Computed values

* C14 Laves phase Ru2Tm: PBEsol with the coupling to phonons Sommerfeld coefficient 13.62 mJ/(mol K²)
* calcium zinc silicide (CaZn9Si2) in I4_1/amd, tetragonal: PBEsol with the coupling to phonons Sommerfeld coefficient 15.15 mJ/(mol K²)